DFT results

Zr₁₆.₆₇Si₁₆.₆₇O₆₆.₆₇ glass, O self-interstitial (Oᵢ); HSE06 (remark: this method missed its lab check; a learned potential made the glass; only 2 of 6 sites gave a value); standard deviation of the site distribution of vertical levels for the -2 to -1 transition, referenced to the valence band top 0.08 eV
(100) AlInCu₂Te₄ surface (I4̄, no. 82), 12.2 Å slab; r²SCAN; conduction band minimum below the vacuum level 3.67 eV